{"formula": "AlB2-type TaB2", "xc": "PET-OMAD-S (machine-learned potential)", "cell volume [Å³]": 27.10, "number of formula units Z": 1}
{"formula": "PuTh2O6", "sg": "No. 164", "xc": "r2SCAN+U", "cell volume (9 atoms) [Å³]": 127.5, "volume per atom [Å³]": 14.17}
{"formula": "Ca2OTe", "sg": "No. 166", "xc": "SevenNet-0 (machine-learned potential)", "cell volume (hexagonal axes, 12 atoms) [Å³]": 274.5}
{"formula": "AgAl5", "sg": "P4/mmm", "xc": "PET-OMat-S (machine-learned potential)", "cell volume [Å³]": 99.73, "number of atoms in the cell": 6}
{"formula": "IrFeVTa5", "sg": "No. 25", "xc": "r2SCAN+rVV10", "cell volume [Å³]": 126.9, "number of atoms in the cell": 8}
{"formula": "Tl3AsS4", "sg": "Pnma", "xc": "B3LYP", "remark": "it relaxed far from the starting structure", "cell volume [Å³]": 1084, "number of formula units Z": 4}
{"formula": "Ti3TeO5", "sg": "No. 157", "xc": "r2SCAN+D3(BJ)", "cell volume (Z = 1) [Å³]": 148.3}
{"formula": "Pd5Os4", "sg": "No. 139", "xc": "r2SCAN meta-GGA", "cell volume (Z = 2) [Å³]": 261.5}
{"formula": "Al4Hg3ZnSr2", "sg": "No. 38", "xc": "DFT (PBEsol)", "cell volume [Å³]": 443.4, "number of atoms in the cell": 20}
{"formula": "AlZrNi2", "sg": "No. 225", "xc": "r2SCAN meta-GGA", "cell volume [Å³]": 225.8, "number of atoms in the cell": 16}
{"formula": "Al3RhHf2", "sg": "No. 194", "xc": "r2SCAN meta-GGA", "cell volume [Å³]": 199.9, "number of atoms in the cell": 12}
{"formula": "Al3PdTaTi", "sg": "No. 38", "xc": "DFT-LDA", "cell volume [Å³]": 180.3, "number of formula units Z": 2, "volume per atom [Å³]": 15.02}
{"formula": "GaLi2", "sg": "No. 194", "xc": "r2SCAN meta-GGA", "cell volume (Z = 2) [Å³]": 96.66, "volume per atom [Å³]": 16.11}
{"formula": "WTaN2", "sg": "No. 44", "xc": "DFT (PBE)", "cell volume (Z = 4) [Å³]": 169.8}
{"formula": "Ta2Cr2C3", "sg": "No. 12", "xc": "r2SCAN meta-GGA", "cell volume [Å³]": 151.4, "number of atoms in the cell": 14, "volume per atom [Å³]": 10.81}
{"formula": "ZrSF", "sg": "P4/nmm", "xc": "DFT (PBE)", "cell volume [Å³]": 87.54, "number of atoms in the cell": 6, "volume per atom [Å³]": 14.59}
{"formula": "CoNb2O6", "sg": "C2/m", "xc": "HSE06 hybrid DFT", "cell volume [Å³]": 220.9, "number of atoms in the cell": 18, "volume per atom [Å³]": 12.27}
{"formula": "Cd2MgAs2", "sg": "No. 164", "xc": "WC", "cell volume (Z = 1) [Å³]": 110.3, "volume per atom [Å³]": 22.06}
{"formula": "Ti2HfZrO8", "sg": "No. 6", "xc": "DFT (PBE)", "cell volume (12 atoms) [Å³]": 228.0}
{"formula": "RhLuLiSb", "sg": "No. 44", "xc": "r2SCAN meta-GGA", "cell volume [Å³]": 139.3, "number of formula units Z": 2}
{"formula": "Mo3K2As3", "sg": "No. 187", "xc": "DFT (PBE)", "cell volume [Å³]": 406.7, "number of formula units Z": 2}
{"formula": "Ni3Sn4", "sg": "C2/m", "xc": "DFT (PBE)", "cell volume [Å³]": 263.0, "number of formula units Z": 2}
{"formula": "SrBaGe4As4", "sg": "No. 10", "xc": "DFT-LDA", "cell volume [Å³]": 235.6, "number of atoms in the cell": 10}
{"formula": "Sc2PCl3", "sg": "No. 123", "xc": "revPBE", "cell volume (6 atoms) [Å³]": 141.8, "volume per atom [Å³]": 23.63}
{"formula": "Ag2Ni5", "sg": "I4/mmm", "xc": "MACE-MPA-0 (machine-learned potential)", "cell volume [Å³]": 180.3, "number of atoms in the cell": 14}
{"formula": "AlRhRu4", "sg": "No. 187", "xc": "r2SCAN meta-GGA", "cell volume [Å³]": 81.69, "number of formula units Z": 1}
{"formula": "LiDy4MnCd2", "sg": "R-3m", "xc": "SevenNet-l3i5 (machine-learned potential)", "cell volume (hexagonal axes) [Å³]": 612.2, "number of formula units Z": 3}
{"formula": "Al4Y4O11", "sg": "No. 1", "xc": "r2SCAN meta-GGA", "cell volume (19 atoms) [Å³]": 202.9}
{"formula": "Ca3Al2P4", "sg": "C2/c", "xc": "r2SCAN meta-GGA", "cell volume [Å³]": 801.4, "number of atoms in the cell": 36}
{"formula": "Hf2SrBaO6", "sg": "No. 44", "xc": "PW91", "cell volume [Å³]": 289.1, "number of atoms in the cell": 20}
{"formula": "PtLi2O3", "sg": "No. 12", "xc": "DFT (PBEsol)", "cell volume (24 atoms) [Å³]": 221.9}
{"formula": "Sn7Ge", "sg": "No. 215", "xc": "PET-OMAD-S (machine-learned potential)", "cell volume [Å³]": 265.5, "number of formula units Z": 1}